DFT results

Compound & Space group & Theory & Energy of formation [eV/atom] \\
\hline
TiMgLa2O6 & P21/c, monoclinic & r2SCAN & -3.5 \\